First-principles data

HfSiO4 (space group I41/amd), P on Si's site next to a vacancy of Hf by DFT-r2SCAN (remark: P_Si–v_Hf can rearrange into a lower defect; v_Hf(-4) may not be converged) => Eb for (P_Si–Vac_Hf)³⁻ formed from P_Si¹⁺ + Vac_Hf⁴⁻ (energy cost of separating the pair) 1.68 eV
corundum (Al2O3), hydrogen–carbon defect pair (H_i–C_Al) by DFT-r2SCAN (remark: C_Al–H_i(+2) may not be converged) => Eb for (C_Al–H_i)²⁺ formed from C_Al¹⁺ + H_i¹⁺ (energy cost of separating the pair) 1.09 eV
HfZrO4 (space group No. 7), vacancy–magnesium defect pair (VO–MgHf), alloy with ordered site occupancy by DFT-HSE06 (remark: the host may rearrange around Mg_Hf–v_O(+2); a lower state of Mg_Hf–v_O(+2) may be missing; the host may rearrange around Mg_Hf(+1); a lower state of Mg_Hf(+1) may be missing) => Eb for Fermi level at the host's own trapped hole's level (energy cost of separating the pair) 0.98 eV
m-ZrO2, gallium–aluminum defect pair (GaZr–AlZr) by DFT-HSE06 (remark: the host may rearrange around Al_Zr–Ga_Zr(+2); the host may rearrange around Al_Zr(+1); the host may rearrange around Ga_Zr(+1)) => Eb for (Al_Zr–Ga_Zr)²⁺ formed from Al_Zr¹⁺ + Ga_Zr¹⁺ (energy cost of separating the pair) 1.64 eV
4H-SiC (space group No. 186), nitrogen–oxygen defect pair (N_i–O_C) by DFT-r2SCAN (remark: O_C–N_i(0) can rearrange into a lower defect; O_C–N_i can rearrange into a lower defect; N_i can rearrange into a lower defect) => Eb for (O_C–N_i)⁰ formed from O_C¹⁺ + N_i¹⁻ (energy cost of separating the pair) 3.06 eV
zinc-blende GaAs (space group F-43m), O on As's site next to Se on As's site by DFT-HSE06 (remark: the host may rearrange around O_As–Se_As(0); the host may rearrange around O_As(-1)) => Eb for n-type limit, EF = Ec (energy cost of separating the pair) 0.86 eV
hexagonal GaN, beryllium–manganese defect pair (Be_i–Mn_Ga) by DFT-HSE06 => Eb for p-type limit, EF = Ev (energy cost of separating the pair) -0.83 eV, Eb for EF = Ev + Eg/2 (energy cost of separating the pair) 1.33 eV, Eb for n-type limit, EF = Ec (energy cost of separating the pair) 1.33 eV, Eb for neutral defects (energy cost of separating the pair) 2.93 eV
zinc-blende SiGe (space group F-43m), C on Si's site next to interstitial O, an ordered alloy by DFT-HSE06 (remark: C_Si–O_i(0) can rearrange into a lower defect; C_Si(0) can rearrange into a lower defect) => Eb for (C_Si–O_i)⁰ formed from C_Si⁰ + O_i⁰ (energy cost of separating the pair) 0.46 eV
monoclinic HfO2, zirconium–aluminum defect pair (ZrHf–AlHf) by DFT-HSE06 => Eb for EF = Ev + Eg/2 (energy cost of separating the pair) 0.03 eV, Eb for n-type limit, EF = Ec (energy cost of separating the pair) -0.07 eV, Eb for neutral defects (energy cost of separating the pair) 0.01 eV
alpha-quartz SiO2 (space group P3221), Hf on Si's site next to interstitial H by DFT-r2SCAN => Eb for (Hf_Si–H_i)¹⁺ formed from Hf_Si⁰ + H_i¹⁺ (energy cost of separating the pair) 0.27 eV, Eb for (Hf_Si–H_i)¹⁻ formed from Hf_Si⁰ + H_i¹⁻ (energy cost of separating the pair) 0.77 eV
zinc-blende GaSb, tellurium–beryllium defect pair (TeSb–BeGa) by DFT-HSE06 => Eb for p-type limit, EF = Ev (energy cost of separating the pair) 0.34 eV, Eb for EF = Ev + Eg/2 (energy cost of separating the pair) 0.34 eV, Eb for n-type limit, EF = Ec (energy cost of separating the pair) 0.34 eV, Eb for neutral defects (energy cost of separating the pair) 1.10 eV
wurtzite BeO (space group P63mc), Li on Be's site next to Li on Be's site by DFT-HSE06 => Eb for (Li_Be–Li_Be)¹⁻ formed from Li_Be¹⁻ + Li_Be⁰ (energy cost of separating the pair) 0.43 eV, Eb for (Li_Be–Li_Be)²⁻ formed from Li_Be¹⁻ + Li_Be¹⁻ (energy cost of separating the pair) -0.82 eV
cassiterite (SnO2), vacancy–tantalum defect pair (VSn–TaSn) by DFT-HSE06 (remark: Ta_Sn–v_Sn(+2) can rearrange into a lower defect; the host may rearrange around Ta_Sn–v_Sn(+2); a lower state of Ta_Sn–v_Sn(+2) may be missing; Ta_Sn–v_Sn can rearrange into a lower defect; v_Sn(0) can rearrange into a lower defect; the host may rearrange around v_Sn(0); v_Sn can rearrange into a lower defect) => Eb for p-type limit, EF = Ev (energy cost of separating the pair) 2.79 eV
BN (space group No. 216), silicon–magnesium defect pair (SiB–MgB) by DFT-HSE06 => Eb for p-type limit, EF = Ev (energy cost of separating the pair) 0.24 eV, Eb for EF = Ev + Eg/2 (energy cost of separating the pair) 0.78 eV, Eb for n-type limit, EF = Ec (energy cost of separating the pair) 0.65 eV, Eb for neutral defects (energy cost of separating the pair) 5.92 eV
B4 ZnO, silicon–sodium defect pair (SiZn–NaZn) by PBE0 (remark: a level of Na_Zn may be missing) => Eb for (Na_Zn–Si_Zn)¹⁺ formed from Na_Zn¹⁻ + Si_Zn²⁺ (energy cost of separating the pair) 1.14 eV
c-Si, silicon–zinc defect pair (Si_i–Zn_Si) by DFT-HSE06 (remark: Zn_Si–Si_i(+2) has rearranged away from the named sites) => Eb for p-type limit, EF = Ev (energy cost of separating the pair) 3.63 eV